## VWN2 (Pmm2, #25)
PBEsol results
unit cell volume: 37.10 Å³
number of atoms in the cell: 4
volume per atom: 9.274 Å³

## ZnTaN2 (R-3m)
r²SCAN results
unit cell volume (hexagonal axes): 3000 Å³
number of atoms in the cell: 240
volume per atom: 12.50 Å³

## HgMgB4C16N16 (P-3m1, #164)
HSE06+D3 results
unit cell volume: 606.5 Å³
number of formula units Z: 1

## PtAg5 (P2/m)
MS1 results
unit cell volume: 99.01 Å³
number of atoms in the cell: 6